DD-RSH-CAM predicts that C₁₂H₁₂N₂Te₂ (space group #2) (ε_[001] = -1.2%, uniaxial) has a theoretical Eg^dir of 3.125 eV.
GGA-PBEsol predicts that caesium hexafluorogermanate (space group #225) has a lowest zone-center optical phonon frequency (negative if imaginary) of 58.90 cm^-1, a relative permittivity εr (electronic contribution, averaged over directions) of 2.110, a n∞ (orientational average) of 1.452 and a double refraction (ne − no) of 0.000.
r²SCAN+rVV10 gives amorphous Hf65Ga35 oxide (remark: a learned potential made the glass) a mass per unit volume of 8.218 g/cm³, a Young's modulus (Y) of 140 GPa, an average coordination number of the cations of 5.85, a mean nearest-neighbour bond distance of 2.054 Å and a formation energy relative to the pure elements of -3.18 eV per atom.
r²SCAN predicts that Hf₂Cr₂Si₂C (space group #12) has an orbital-resolved DOS at EF for Hf 5d (eV⁻¹ per Hf atom) of 0.64, an orbital-resolved DOS at EF for Cr 3d (eV⁻¹ per Cr atom) of 1.12, an orbital-resolved DOS at EF for Si 3p (eV⁻¹ per Si atom) of 0.14 and an orbital-resolved DOS at EF for C 2p (eV⁻¹ per C atom) of 0.090.